Computed values

We ran HISS on SnCdNa2S4 (space group I-4) (strained +1.12% in shear between [110] and [001]) and found that its calculated band gap E_g is 3.5 eV.
We ran DFT (r2SCAN) on Au15Ag20Ti (space group Pmm2) and found that its E_f is -0.1 eV atom⁻¹.
We ran hybrid DFT (HSE06) on the point defect Br_Se (next to 2 Hf and 1 Te) in a sheet of HfTeSe4 (1 in every 24 substituted) and found that its calculated widest gap in the density of states around E_F is 1.366 eV and its calculated gap between the highest occupied and lowest unoccupied levels is 0.000 eV.
When FeHo3B7 (space group Cmcm) is calculated with DFT (r2SCAN), the bulk modulus B_0 is 177 GPa.
When amorphous As41Ge18Te41 is calculated with r2SCAN+rVV10 (remark: a learned potential made the glass), the average Born effective charge of As is 0.22 e, the average Born effective charge of Ge is 1.83 e and the average Born effective charge of Te is -1.01 e.
When BiMgBaBr (space group R-3m) is calculated with DFT-PBEsol, the electron effective mass is 0.19 m_e.
When Sc3SiS2 (space group Immm) (-0.5% (001) biaxial strain) is calculated with PET-OMat-S (machine-learned potential), the strain energy is 0.530 meV/atom and the avg. in-plane stress (+ = tension) is -0.918 GPa.
We ran DFT (r2SCAN) on Pt3Pd3Ni2 (space group Immm) and found that its free-carrier plasma frequency is 6.21 eV, its Fermi velocity v_F (rms) is 5.26 ×10⁵ m/s, its ρλ is 7.68 ×10⁻¹⁶ Ω m², its minimum plasma frequency is 5.81 eV, its maximum Drude plasma frequency is 6.53 eV and its ρ_0λ along the best axis is 7.00 ×10⁻¹⁶ Ω m².
We ran r2SCAN+D3(BJ)-ATM on a sheet of Ga6Te5Se (remark: doubtful) and found that its ionization energy is 5.3 eV.
We ran DFT (r2SCAN) on TlGeSbO4 (space group P21/m) and found that its r2SCAN E_g w/o SOC is 3.09 eV.
When lithium metaarsenate (space group C2/c) (temperature: 300) is calculated with Boltzmann equation in PET-OMat, on a structure that the potential relaxed and DFT didn't, the orientationally averaged κ_ph at room temperature from the BTE with MLIP force constants is 4.08 W m⁻¹ K⁻¹, the largest eigenvalue of the κ_l tensor at room temperature (MLIP + BTE) is 6.13 W m⁻¹ K⁻¹, the phonon thermal conductivity κ_ph in the direction where it is lowest, from the Boltzmann equation with an ML potential at room temperature is 2.97 W m⁻¹ K⁻¹, the lattice thermal conductivity anisotropy ratio κ_max/κ_min at room temperature (BTE, machine-learned potential) is 2.07, the mean lattice contribution to the thermal conductivity at room temperature with all elements monoisotopic (Boltzmann equation, machine-learnt potential) is 4.09 W m⁻¹ K⁻¹ and the mean relative phonon linewidth at room temperature (BTE, machine-learning potential) is 2.91 %.
When Ba2HfTaO6 (space group P4/mmm) (-2% biaxial strain in the (110) plane) is calculated with MACE-MPA-0 (machine-learned potential), the strain energy is 11.94 meV/atom and the avg. in-plane stress (+ = tension) is -6.917 GPa.